Computed values

* K2CdZnP2 (potassium cadmium zinc phosphide) [P-6m2, No. 187]: HSE06 cell volume V (6 atoms) 159.8 Å³